Compound; Space group; System; Functional; Remark; Result
HfSe2 monolayer in contact with Pt (110); -; -; r²SCAN+rVV10; -; "unrelaxed interfacial cleavage energy 1.372 J m-2; height of the monolayer above the substrate surface 2.238 Å; work function Φ of the contact 5.375 eV; vacuum level shift on adding the 2D layer -0.387 eV"
K3MgCoBiO6; C2; -; PBEsol+SOC; -; magnetic moment 0.25 Bohr magnetons per atom
CaCuBi; P63/mmc; -; r²SCAN+rVV10; -; "elastic constant C11 133 GPa; elastic constant C12 49.6 GPa; elastic constant C13 23.5 GPa; elastic constant C33 61.5 GPa; elastic constant C44 28.8 GPa"
C13H9NO2; P21; -; r²SCAN+rVV10; -; formation energy -0.11 eV/atom
Ag2InBS4; I-4; -; r2SCAN; signs depend on the cell's orientation; "nonlinear optical coefficient d31 -35.2 pm/V; nonlinear optical coefficient d14 15.6 pm/V"
Zr2Ru3Sb2; R3m; -; r2SCAN; signs depend on the cell's orientation; "electronic contribution to the electro-optic coefficient r33 -0.60 pm/V; electronic contribution to the electro-optic coefficient r51 -0.07 pm/V; electronic contribution to the electro-optic coefficient r22 -0.84 pm/V; electronic contribution to the electro-optic coefficient r13 -0.07 pm/V"
cubic GaAs (110) on top of cubic CsPbF3 (110); -; -; r²SCAN+rVV10 with HSE06 band edges; -; "valence band offset of GaAs with respect to CsPbF3 1.43 eV; conduction band offset of GaAs with respect to CsPbF3 -0.0276 eV"
SrMgB2O5; P21/c; F-on-O substitution, 4e site at (0.13, 0.18, 0.88), most favorable growth conditions for the defect; r²SCAN with HSE06 band edges; -; defect formation energy at mid-gap 0.90 eV
PaOS; P4/nmm; -; r2SCAN; -; "average net Bader charge per Pa atom 2.48 e; average net Bader charge per O atom -1.30 e; average net Bader charge per S atom -1.18 e"
LaIn3S6; P21/m; -; derived from AMSET without the carriers' screening of phonons (r²SCAN's bands fitted to HSE06's, with spin-orbit coupling), and from the phonons' Boltzmann equation (r²SCAN); -; peak n-type ZT at 900 K with the lattice thermal conductivity scaled from 300 K 0.39
TiGaGe; Cmcm; -; r2SCAN; -; "unscreened plasma frequency 4.53 eV; Fermi velocity v_F (rms) 4.98 ×10⁵ m/s; λ × ρ_0 13.1 ×10⁻¹⁶ Ω m²; min. plasma freq. 3.83 eV; ω_p,max 4.86 eV; ρλ product along the best axis 10.5 ×10⁻¹⁶ Ω m²"
LaMgAg; P-62m; -; r2SCAN; -; B_0 50 GPa